Simulation summary

AlRu2O6 (aluminum ruthenium oxide) (P321) by r2SCAN → bulk modulus 247 GPa
V3Ni4Ga2 intermetallic (P-3m1) by r2SCAN → bulk modulus 197 GPa
O9 Se2 Ta2 (P2_1/c) by r2SCAN → bulk modulus 65 GPa
Sr2AuF6 (strontium gold fluoride) (Cmce) by r2SCAN → bulk modulus 70 GPa
La2SnTe5 (Pbam) by r2SCAN+rVV10 → bulk modulus 56 GPa
N2 O6 Zn1 (R-3) by r2SCAN+rVV10 → bulk modulus 32 GPa
Sc2MnC2 (scandium manganese carbide) (C2/m) by r2SCAN → bulk modulus 118 GPa
Bi2CuO4 (bismuth copper oxide) (I4/mmm) by r2SCAN → bulk modulus 147 GPa